Computed values

We ran HSE06 on LaY2In3 [P4/mmm] and found that its lowest optical phonon frequency at Γ (imaginary shown as negative) is 68.38 cm⁻¹.
When HgSbS3 [Cmc21, #36] (at the lattice parameters of InSbS3) is calculated with r2SCAN+D3(BJ) (remark: doubtful: differences from other cells or methods may come from unequal k-meshes, smearings or other settings), the lowest optical phonon frequency at Γ (imaginary shown as negative) is -76.87 cm⁻¹.
When L12 Pt3Ti [Pm-3m] is calculated with PBEsol, the lowest optical phonon frequency at Γ (imaginary shown as negative) is 106.6 cm⁻¹.
When Cu3AsSe3S [R3m] (at 2 GPa) is calculated with r2SCAN, the lowest optical phonon frequency at Γ (imaginary shown as negative) is 61.73 cm⁻¹.
When Ge3SeTe2 [P3m1, #156] is calculated with PET-OMAD-S (machine-learned potential), the lowest optical phonon frequency at Γ (imaginary shown as negative) is 61.95 cm⁻¹.
We ran PBEsol on MgZn3S3Te [Pmn21, #31] and found that its lowest optical phonon frequency at Γ (imaginary shown as negative) is 52.62 cm⁻¹, its direction-averaged optical dielectric constant is 6.213 and its static refractive index n(0) averaged over directions is 2.493.
When Zn2Si [Fm-3m, #225] is calculated with PBEsol, the lowest optical phonon frequency at Γ (imaginary shown as negative) is 137.7 cm⁻¹.
We ran HSE06 on NiAs-type RhBi and found that its lowest optical phonon frequency at Γ (imaginary shown as negative) is 104.9 cm⁻¹.
When Mn2N (dimanganese nitride) [P63/mmc, #194] (P = 2 GPa) is calculated with PBEsol, the lowest optical phonon frequency at Γ (imaginary shown as negative) is 169.1 cm⁻¹.
We ran r2SCAN on Ta3Cr [P4/mmm, #123] ((100)-plane biaxial strain: +2%, cell clamped out of plane) and found that its lowest optical phonon frequency at Γ (imaginary shown as negative) is 83.92 cm⁻¹.
We ran HSE06 on MgLaCu [P4/nmm, #129] and found that its lowest optical phonon frequency at Γ (imaginary shown as negative) is 67.29 cm⁻¹.
We ran r2SCAN on Cu2IrZn [P4/mmm, #123] and found that its lowest optical phonon frequency at Γ (imaginary shown as negative) is 138.0 cm⁻¹.
When KMgSbCl6 [P312] is calculated with r2SCAN+D3(BJ)-ATM, the lowest optical phonon frequency at Γ (imaginary shown as negative) is 19.26 cm⁻¹, the direction-averaged optical dielectric constant is 3.045, the static refractive index n(0) averaged over directions is 1.745 and the ne − no is -0.140.
When CsLiMnTe2 [I-4m2, #119] is calculated with PBEsol (remark: not the ground state), the lowest optical phonon frequency at Γ (imaginary shown as negative) is 52.76 cm⁻¹.
When MgW2Si2 [P4/mbm, #127] is calculated with PBEsol, the lowest optical phonon frequency at Γ (imaginary shown as negative) is 108.7 cm⁻¹.
When Nb3Co2In3 [P-62m, #189] is calculated with PBEsol, the lowest optical phonon frequency at Γ (imaginary shown as negative) is 94.71 cm⁻¹.